Calculated properties

crystal	symmetry	functional	result	experiment
Au1 Cu1 Ga2 Se4	I-4, No. 82	r²SCAN	hole eff. mass (ab plane) 0.77 m_e; effective hole mass along the crystallographic c axis 0.46 m_e	-
C6H6N2O3	P-1, No. 2	r2SCAN+rVV10	m* of holes at 21° from the normal to (001) 9.8 m_e; hole mass 14° off the (010) normal 25 m_e; hole effective mass at 17° from the a axis 41 m_e	-
N3 O9 Tm1	P21/c, No. 14	r2SCAN+rVV10	m* of holes at 3° from the c-axis 5.9 m_e; effective mass of holes in the b direction 12 m_e; hole eff. mass (3° from bc-plane normal) 23 m_e	-
Ba2 H1 O3 Y1	P4/nmm, No. 129	r²SCAN	hole eff. mass (ab plane) 3.2 m_e; effective hole mass along the crystallographic c axis 2.5 m_e	-
alpha-LiFeO2-type LiInO2	-	r²SCAN	hole eff. mass (ab plane) 0.90 m_e; effective hole mass along the crystallographic c axis 45 m_e	-
open-framework Si (Si24)	-	r²SCAN	effective mass of holes in the a direction 0.16 m_e; effective mass of holes in the b direction 0.51 m_e; effective hole mass along the crystallographic c axis 0.61 m_e	Si (diamond, Fd-3m): hole mass = 0.52 m_e (300 K), hole mass = 0.5 m_e (298 K)
Ag1 I4 Li1 Mn1	I-4, No. 82	r2SCAN+U+rVV10	hole eff. mass (ab plane) 1.3 m_e; effective hole mass along the crystallographic c axis 1.3 m_e	-
C18H30Ni2O24Zn	C2, No. 5	r2SCAN+U+rVV10	effective mass of holes in the b direction 17 m_e	-
Cl2 H1 La1	P63/mmc, No. 194	r2SCAN+rVV10	hole eff. mass (ab plane) 4.5 m_e; effective hole mass along the crystallographic c axis 5.1 m_e	-
Mn1 O6 Te1 Y1	C2/c, No. 15	r2SCAN+U	hole effective mass at 3° from the a axis 5.7 m_e	-
Cs1 S1 Se2 Ti1	P-1, No. 2	r2SCAN+rVV10	m*_h (6° off [101]) 0.68 m_e; m*_h (12° off [011]) 3.0 m_e; m*_h (14° off [110]) 5.5 m_e	-
Br6 Pb1 Pu1	C2/m, No. 12	r2SCAN+rVV10	m*_h (2° off [101]) 0.48 m_e; m*_h (2° off [10−1]) 1.2 m_e; effective mass of holes in the b direction 5.7 m_e	-
Mg1 O4 Te1	Pnc2, No. 30	r²SCAN	effective hole mass along the crystallographic c axis 1.3 m_e; effective mass of holes in the b direction 12 m_e; effective mass of holes in the a direction 21 m_e	-
Hg2GeS	R3m	r2SCAN+rVV10	hole eff. mass (ab plane) 0.38 m_e; effective hole mass along the crystallographic c axis 0.53 m_e	-
MgCr2V2S8	Imm2	r²SCAN	effective mass of holes in the b direction 2.9 m_e; effective mass of holes in the a direction 3.8 m_e; effective hole mass along the crystallographic c axis 4.8 m_e	-
Cr1 Sc2 Se6 Tl3	C2/m, No. 12	r2SCAN+rVV10	hole effective mass m_h* normal to the (001) plane 0.14 m_e; effective mass of holes in the a direction 0.55 m_e; effective mass of holes in the b direction 0.56 m_e	-